First-principles data

Compound	Symmetry	Case	Method	Remark	Result
La-Au-Cu-Sn compound LaAuCuSn2	P4/nmm, #129	-	PET-OMat-S (machine-learned potential)	-	volume 23.2 Å³ per atom
Ba-Pt-Ni compound Ba2PtNi3	R-3m, #166	[0001] axis strained uniaxially by -2%	PBEsol+DMFT	-	largest lasting moment of a d shell in the paramagnet 0.079 μB; largest instantaneous moment of a d shell 0.925 μB; mass enhancement of the quasiparticles 1.387
Cd2Hg2SeS2Te	Pm	-2% uniaxial strain along [010]	Stillinger-Weber (force field)	without LO-TO splitting	top optical phonon 356 cm⁻¹
Ti-Au-Al compound Ti6AuAl5	P2/m, #10	-	r2SCAN	-	elastic constant (C46) -33.5 GPa
Na9U3Si4O20F2	P2/m, #10	-	r2SCAN+U	-	net moment 0.03 μB per atom
Sr2ZrGeS5	Cmc21, #36	-	r2SCAN	-	mean Bader charge (Sr) 1.55 e; mean Bader charge (Zr) 2.16 e; mean Bader charge (Ge) 0.91 e; mean Bader charge (S) -1.23 e
Tl3InF6 (thallium indium fluoride)	Fm-3m, #225	-	r2SCAN	-	mean Bader charge (Tl) 0.90 e; mean Bader charge (In) 2.16 e; mean Bader charge (F) -0.81 e
Cr4As3 (chromium arsenide)	Cm, #8	-	r2SCAN	-	net moment 0.00 μB per atom